Computed values

Ga4Al3As7 in C2, C2 order with 48% unlike pairs by GGA-PBEsol → energy relative to the C2 order with 62% unlike pairs -0.702 meV/atom